Simulation summary

At the r2SCAN+U level, double perovskite TiMnLa$_2$O$_6$ (T = 600 K) shows a cubic forces at classical thermal displacements percent of harmonic of 21, a four phonon percent of heat carrying phonons scattering of 11 and a tunnelling percent of conductivity of 33. According to hybrid DFT (HSE06), In_Si substitutional defect at the C54 TiSi$_2$(010)/Si(001) interface (1.35×10¹⁴ cm⁻²) (remark: an idealized interface; the same calculation in r2SCAN failed its lab check) has an electron barrier of 0.41 eV and a hole barrier of 0.74 eV.